Simulation summary

At the DFT-r2SCAN level, lithium strontium antimonide (LiSrSb) [P63/mmc] (gap: HSE06, wavelength: 589, thickness: 500) shows a calculated Kane parameter Ep for the transition across the lowest direct bandgap of 4.34 eV.
At the r2SCAN+rVV10 level, mercury indium sulfide (HgIn2S2) [P-3m1] shows a calculated Kane parameter Ep for the transition across the lowest direct bandgap of 3.43 eV.
At the r2SCAN+rVV10 level, barium thorium nitride (BaThN2) [P63/mmc] shows a calculated Kane parameter Ep for the transition across the lowest direct bandgap of 0.20 eV.
At the r2SCAN+rVV10 level, K2SnGeH6 [Pm] (gap: G0W0, wavelength: 1550, thickness: 500) shows a calculated Kane parameter Ep for the transition across the lowest direct bandgap of 1.63 eV.
At the DFT-r2SCAN level, B2S3 [P1] (gap: G0W0, wavelength: 589, thickness: 500) shows a calculated Kane parameter Ep for the transition across the lowest direct bandgap of 1.20 eV.